Compound & Symmetry & Theory & Unit-cell volume (2 atoms) [Å³] \\
\hline
Nb & Im-3m & PET-OMat-S (machine-learned potential) & 36.58 \\